First-principles data

crystal  space group  functional  result
monoclinic ReBa<sub>2</sub>NaN<sub>4</sub>  #11  DFT-r2SCAN  elastic stiffness constant C<sub>46</sub> -4.4 GPa
SrTeS3  Pna21  r²SCAN+rVV10  elastic stiffness constant C<sub>44</sub> 8.7 GPa; elastic stiffness constant C<sub>55</sub> 14.3 GPa; elastic stiffness constant C<sub>66</sub> 22.9 GPa